Calculated properties

Si2CN4 [Aea2, no. 41] by PET-MAD-S 1.6 (machine-learned potential) -> volume of the unit cell (Z = 4) 369.3 Å³
Ti3IrO [Cmcm, no. 63] by DFT (r2SCAN) -> volume of the unit cell 268.4 Å³, number of formula units Z 4